Calculated properties

We ran r2SCAN+U on monoclinic SrFe(PO4)F2 [P2_1/c] and found that its density of states effective mass for electrons is 26 m0, its effective density of states in the conduction band at 300 K is 3.3e+21 per cm³, its gap to the next-higher conduction band in the same spin channel is 0.00 eV, its hole eff. mass is 5.2 m0, its hole DOS effective mass is 4.8 m0 and its 300 K effective density of valence-band states NV is 2.6e+20 per cm³.
We ran r2SCAN+rVV10 on orthorhombic BaCeAgS3 [Cmcm] and found that its density of states effective mass for electrons is 1.0 m0, its effective density of states in the conduction band at 300 K is 2.6e+19 per cm³, its gap to the next-higher conduction band in the same spin channel is 0.16 eV, its hole DOS effective mass is 32 m0, its 300 K effective density of valence-band states NV is 4.6e+21 per cm³ and its E(VB) − E(VB−1) in the spin channel of the valence-band maximum is 0.00 eV.
When monoclinic KEr(SO4)2 (potassium erbium double sulfate) [P2_1/c] is calculated with r²SCAN, the density of states effective mass for electrons is 4.3 m0, the effective density of states in the conduction band at 300 K is 2.2e+20 per cm³, the energy of the next conduction band above the lowest one is 0.00 eV, the hole eff. mass is 21 m0, the hole DOS effective mass is 17 m0 and the 300 K effective density of valence-band states NV is 1.8e+21 per cm³.
We ran r²SCAN on orthorhombic K2GaB5O10·4H2O [C222_1] and found that its density of states effective mass for electrons is 0.58 m0, its effective density of states in the conduction band at 300 K is 1.1e+19 per cm³, its energy of the next conduction band above the lowest one is 0.51 eV, its hole eff. mass is 8.4 m0, its hole DOS effective mass is 9.4 m0 and its 300 K effective density of valence-band states NV is 7.3e+20 per cm³.
We ran r2SCAN+rVV10 on triclinic C10H10O4 [P-1] and found that its density of states effective mass for electrons is 4.7 m0, its effective density of states in the conduction band at 300 K is 2.5e+20 per cm³, its energy of the next conduction band above the lowest one is 0.05 eV, its hole eff. mass is 4.2 m0, its hole DOS effective mass is 4.9 m0 and its 300 K effective density of valence-band states NV is 2.7e+20 per cm³.
We ran r2SCAN+rVV10 on EuInBr3 [Cmcm] and found that its density of states effective mass for electrons is 0.29 m0, its effective density of states in the conduction band at 300 K is 3.9e+18 per cm³, its gap to the next-higher conduction band in the same spin channel is 0.64 eV, its separation between the spin-up and spin-down conduction band minima is 0.17 eV, its hole eff. mass is 30 m0 and its hole DOS effective mass is 25 m0.
When triclinic C15H18N2 [P-1] is calculated with r2SCAN+rVV10, the density of states effective mass for electrons is 5.3 m0, the effective density of states in the conduction band at 300 K is 3.1e+20 per cm³, the energy of the next conduction band above the lowest one is 0.00 eV, the hole eff. mass is 5.1 m0, the hole DOS effective mass is 7.1 m0 and the 300 K effective density of valence-band states NV is 4.7e+20 per cm³.
When monoclinic C7H6N2 [P2_1] is calculated with r2SCAN+rVV10, the density of states effective mass for electrons is 3.9 m0, the effective density of states in the conduction band at 300 K is 1.9e+20 per cm³, the energy of the next conduction band above the lowest one is 0.08 eV, the hole eff. mass is 8.0 m0, the hole DOS effective mass is 15 m0 and the 300 K effective density of valence-band states NV is 1.5e+21 per cm³.
We ran r²SCAN on monoclinic SrPdP6 [C2/m] and found that its density of states effective mass for electrons is 0.44 m0, its effective density of states in the conduction band at 300 K is 7.2e+18 per cm³, its energy of the next conduction band above the lowest one is 0.62 eV, its hole eff. mass is 0.38 m0, its hole DOS effective mass is 0.67 m0 and its 300 K effective density of valence-band states NV is 1.4e+19 per cm³.
We ran r2SCAN+rVV10 on monoclinic AsSeI [P2_1/c] and found that its density of states effective mass for electrons is 0.88 m0, its effective density of states in the conduction band at 300 K is 2.1e+19 per cm³, its energy of the next conduction band above the lowest one is 0.00 eV, its hole eff. mass is 2.1 m0, its hole DOS effective mass is 3.4 m0 and its 300 K effective density of valence-band states NV is 1.6e+20 per cm³.
We ran r2SCAN+rVV10 on C16H20N2 [P21/c] and found that its density of states effective mass for electrons is 5.5 m0, its effective density of states in the conduction band at 300 K is 3.3e+20 per cm³, its energy of the next conduction band above the lowest one is 0.00 eV, its hole eff. mass is 3.4 m0, its hole DOS effective mass is 4.1 m0 and its 300 K effective density of valence-band states NV is 2.1e+20 per cm³.
We ran r²SCAN on CaBiO2Br [P21/m] and found that its density of states effective mass for electrons is 2.4 m0, its effective density of states in the conduction band at 300 K is 9.1e+19 per cm³, its energy of the next conduction band above the lowest one is 0.35 eV, its hole eff. mass is 1.6 m0, its hole DOS effective mass is 2.4 m0 and its 300 K effective density of valence-band states NV is 9.4e+19 per cm³.
When triclinic Cs4FeO3 [P-1] is calculated with r2SCAN+U+rVV10, the density of states effective mass for electrons is 0.49 m0, the effective density of states in the conduction band at 300 K is 8.6e+18 per cm³, the gap to the next-higher conduction band in the same spin channel is 0.29 eV, the hole eff. mass is 31 m0, the hole DOS effective mass is 15 m0 and the 300 K effective density of valence-band states NV is 1.5e+21 per cm³.
We ran r2SCAN+rVV10 on monoclinic C9H14BrNO [Cc] and found that its density of states effective mass for electrons is 5.2 m0, its effective density of states in the conduction band at 300 K is 3e+20 per cm³, its energy of the next conduction band above the lowest one is 0.00 eV, its hole eff. mass is 12 m0, its hole DOS effective mass is 10 m0 and its 300 K effective density of valence-band states NV is 8e+20 per cm³.
When monoclinic KTlMnBr4 [P2_1/m] is calculated with r2SCAN+U+rVV10, the density of states effective mass for electrons is 0.99 m0, the effective density of states in the conduction band at 300 K is 2.5e+19 per cm³, the gap to the next-higher conduction band in the same spin channel is 0.17 eV, the hole eff. mass is 11 m0, the hole DOS effective mass is 11 m0 and the 300 K effective density of valence-band states NV is 8.7e+20 per cm³.
We ran r²SCAN on tetragonal AgCd2GaS4 [I-42m] and found that its density of states effective mass for electrons is 0.17 m0, its effective density of states in the conduction band at 300 K is 1.8e+18 per cm³, its energy of the next conduction band above the lowest one is 1.94 eV, its hole eff. mass is 1.2 m0, its hole DOS effective mass is 1.7 m0 and its 300 K effective density of valence-band states NV is 5.7e+19 per cm³.
We ran r²SCAN on hexagonal Ba2RhTaO6 [P6_3/mmc] and found that its density of states effective mass for electrons is 8.3 m0, its effective density of states in the conduction band at 300 K is 6e+20 per cm³, its energy of the next conduction band above the lowest one is 0.00 eV, its hole eff. mass is 4.5 m0, its hole DOS effective mass is 10 m0 and its 300 K effective density of valence-band states NV is 8.4e+20 per cm³.
We ran r2SCAN+rVV10 on rhombohedral TlHoTe2 [R-3m] and found that its density of states effective mass for electrons is 2.9 m0, its effective density of states in the conduction band at 300 K is 1.3e+20 per cm³, its energy of the next conduction band above the lowest one is 0.47 eV, its hole eff. mass is 0.22 m0, its hole DOS effective mass is 0.22 m0 and its 300 K effective density of valence-band states NV is 2.5e+18 per cm³.
We ran r2SCAN+rVV10 on K2TbScTe4 [P2/m] and found that its density of states effective mass for electrons is 1.4 m0, its effective density of states in the conduction band at 300 K is 4e+19 per cm³, its energy of the next conduction band above the lowest one is 0.02 eV, its hole eff. mass is 0.47 m0, its hole DOS effective mass is 0.85 m0 and its 300 K effective density of valence-band states NV is 2e+19 per cm³.
We ran r²SCAN on BiInV2O8 [P-3m1] and found that its density of states effective mass for electrons is 6.8 m0, its effective density of states in the conduction band at 300 K is 4.5e+20 per cm³, its energy of the next conduction band above the lowest one is 0.00 eV, its hole eff. mass is 2.4 m0, its hole DOS effective mass is 4.9 m0 and its 300 K effective density of valence-band states NV is 2.7e+20 per cm³.
When orthorhombic Tl3AtBr2 [Immm] is calculated with r2SCAN+rVV10, the density of states effective mass for electrons is 0.71 m0, the effective density of states in the conduction band at 300 K is 1.5e+19 per cm³, the energy of the next conduction band above the lowest one is 0.97 eV, the hole eff. mass is 0.38 m0, the hole DOS effective mass is 0.73 m0 and the 300 K effective density of valence-band states NV is 1.6e+19 per cm³.
When Rb2PaF6 [P42/mnm] is calculated with r²SCAN, the density of states effective mass for electrons is 0.46 m0, the effective density of states in the conduction band at 300 K is 7.8e+18 per cm³, the gap to the next-higher conduction band in the same spin channel is 0.18 eV, the separation between the spin-up and spin-down conduction band minima is 0.05 eV, the hole DOS effective mass is 23 m0 and the 300 K effective density of valence-band states NV is 2.9e+21 per cm³.
We ran r²SCAN on hexagonal NaLa3SiS7 [P6_3] and found that its density of states effective mass for electrons is 2.0 m0, its effective density of states in the conduction band at 300 K is 7.2e+19 per cm³, its energy of the next conduction band above the lowest one is 0.40 eV, its hole eff. mass is 1.5 m0, its hole DOS effective mass is 1.7 m0 and its 300 K effective density of valence-band states NV is 5.4e+19 per cm³.
We ran r2SCAN+rVV10 on rhombohedral K3Sm3ThSe8 [R-3m] and found that its density of states effective mass for electrons is 0.66 m0, its effective density of states in the conduction band at 300 K is 1.4e+19 per cm³, its energy of the next conduction band above the lowest one is 0.11 eV, its hole eff. mass is 0.99 m0, its hole DOS effective mass is 2.0 m0 and its 300 K effective density of valence-band states NV is 7.3e+19 per cm³.